We ran DFT (PBE) on GeIrTa (I4mm, #107) and found that its average volume per atom is 16 Å³ per atom.